DFT results

## Mg3Te2S (space group Cc)
r²SCAN+rVV10 results
bulk modulus B: 45 GPa

## Au5Bi (space group P2/m)
DFT-r2SCAN results
bulk modulus B: 111 GPa

## Pb2CoTeO6 (space group R-3)
r²SCAN+U results
bulk modulus B: 138 GPa

## ZnGa2Te2S2 (space group C2)
r²SCAN+rVV10 results
bulk modulus B: 45 GPa